Calculated properties

Task: estimate the rMS-RPBEl result for CuTlTe2 (I-42d) (-1.5% biaxial strain parallel to (001), zero out-of-plane strain).
Answer: density of states within about 0.2 eV of the Fermi level 0.092 states/eV per atom